DFT results

Ni1 Si4 Ta1 (R-3m, #166); MS0; enthalpy of formation: -0.01 eV per atom
Ba2 S5 Y2 (Pmc21, #26); DFT-r2SCAN; enthalpy of formation: -2.42 eV per atom
Ge1 Hf1 O8 Zr2 (C2/m, #12); DFT-r2SCAN; enthalpy of formation: -3.25 eV per atom
NbSn2S2Se4 (P3m1); r2SCAN+rVV10; enthalpy of formation: -0.64 eV per atom
Bi3 O2 S3 (I4/mmm, #139); vdW-DF (remark: doubtful: it includes the strain energy of another functional's geometry); enthalpy of formation: -0.87 eV per atom
Ba3 Bi2 Li1 Na2 Sb1 (Amm2, #38); BEEF-vdW; enthalpy of formation: -0.81 eV per atom
Bi1 Cs1 Pd2 (Pmmn, #59); r2SCAN+rVV10; enthalpy of formation: -0.32 eV per atom
Br5 H2 In1 (P1, #1); rVV10; enthalpy of formation: -0.69 eV per atom
F1 Pb26 Rb1 Se26 (Cm, #8); HSEsol; enthalpy of formation: -0.66 eV per atom
Co1 Ga2 Pt1 (P4/mmm, #123); DFT-r2SCAN; enthalpy of formation: -0.35 eV per atom
manganese tungsten oxide (P2/c, #13); optB86b-vdW; enthalpy of formation: -2.12 eV per atom; vs expt.: formation enthalpy -1305 kJ/mol (monoclinic, 298 K)
C30H40Br2O2S2 (P-1, #2); r2SCAN+rVV10; enthalpy of formation: -0.12 eV per atom